Calculated properties

Q: What does LDA give for ZrN (space group P63/mmc, no. 194)?
A: The magnetic moment per atom is 0.00 μ_B/atom.

Task: estimate the HSE06 result for Ca2Ga2GeO7 (space group P21, no. 4).
Answer: magnetic moment per atom 0.00 μ_B/atom

Task: estimate the r2SCAN result for MgPH (space group P4/nmm).
Answer: magnetic moment per atom 0.00 μ_B/atom

Q: What does r2SCAN give for Li8LuO6 (space group R-3, no. 148)?
A: The magnetic moment per atom is 0.07 μ_B/atom.

Task: estimate the r²SCAN+rVV10 result for Ag3PTe4 (space group Pmn21, no. 31).
Answer: magnetic moment per atom 0.00 μ_B/atom

Task: estimate the r²SCAN+U result for K2RaU2O7 (space group I4/mmm, no. 139).
Answer: magnetic moment per atom 0.00 μ_B/atom

Task: estimate the r2SCAN result for LaAu4In (space group F-43m, no. 216).
Answer: magnetic moment per atom 0.00 μ_B/atom

Q: What does r2SCAN give for Mn3Fe5 (space group Cmmm, no. 65)?
A: The magnetic moment per atom is 1.98 μ_B/atom.

Task: estimate the r²SCAN+U result for Li6Mn5Fe(BO3)6 (space group Pm, no. 6).
Answer: magnetic moment per atom 0.00 μ_B/atom

Task: estimate the r2SCAN result for MgGeO3 (space group P21/m, no. 11).
Answer: magnetic moment per atom 0.00 μ_B/atom

Task: estimate the r2SCAN result for FeRh9Ir2 (space group P4/mmm, no. 123).
Answer: magnetic moment per atom 0.00 μ_B/atom

Task: estimate the r²SCAN+rVV10 result for Cu2HfI6 (space group Pc).
Answer: magnetic moment per atom 0.00 μ_B/atom

Task: estimate the r²SCAN+U result for MgInPuCl6 (space group P-31c, no. 163).
Answer: magnetic moment per atom 0.56 μ_B/atom

Q: What does r²SCAN+U+rVV10 give for C2H12F4N2O2V (space group P21, no. 4)?
A: The magnetic moment per atom is 0.04 μ_B/atom.

Q: What does r2SCAN give for Mg3HgO4 (space group Pmn21, no. 31)?
A: The magnetic moment per atom is 0.00 μ_B/atom.

Task: estimate the r2SCAN result for Sc6Mg5Zn (space group Cmmm, no. 65).
Answer: magnetic moment per atom 0.10 μ_B/atom